DFT results

crystal, symmetry, method, result
Sr2PdSnO6, P21/c, r2SCAN meta-GGA, elastic stiffness constant C46 -3.8 GPa
Zn₂Sn₂As₃N, C2, r2SCAN meta-GGA, elastic stiffness constant C44 51.2 GPa; elastic stiffness constant C55 35.6 GPa; elastic stiffness constant C66 54.1 GPa; elastic stiffness constant C15 -13.3 GPa; elastic stiffness constant C25 0.6 GPa; elastic stiffness constant C35 12.9 GPa
Ba₂S, P4/nmm, r2SCAN+rVV10, elastic stiffness constant C11 46.0 GPa; elastic stiffness constant C12 20.2 GPa; elastic stiffness constant C13 10.2 GPa; elastic stiffness constant C33 33.5 GPa; elastic stiffness constant C44 12.1 GPa; elastic stiffness constant C66 21.2 GPa
BaInAl, C2/m, r2SCAN meta-GGA, elastic stiffness constant C11 85.2 GPa; elastic stiffness constant C12 20.6 GPa; elastic stiffness constant C13 13.0 GPa; elastic stiffness constant C22 72.6 GPa; elastic stiffness constant C23 17.0 GPa; elastic stiffness constant C33 75.2 GPa
C₁₀H₄O₂S₂, P2₁/c, r2SCAN+rVV10, elastic stiffness constant C46 0.1 GPa
LuB₂C, Pbam, r2SCAN meta-GGA, elastic stiffness constant C44 141 GPa; elastic stiffness constant C55 120 GPa; elastic stiffness constant C66 183 GPa
BaSc2Ni9, R-3m, r2SCAN meta-GGA, elastic stiffness constant C11 194 GPa; elastic stiffness constant C12 100 GPa; elastic stiffness constant C13 94.0 GPa; elastic stiffness constant C33 233 GPa; elastic stiffness constant C44 52.0 GPa; elastic stiffness constant C14 13.9 GPa
CaAl2Sb2O7, R32, r2SCAN meta-GGA, elastic stiffness constant C11 140 GPa; elastic stiffness constant C12 70.6 GPa; elastic stiffness constant C13 22.5 GPa; elastic stiffness constant C33 118 GPa; elastic stiffness constant C44 17.3 GPa; elastic stiffness constant C14 1.7 GPa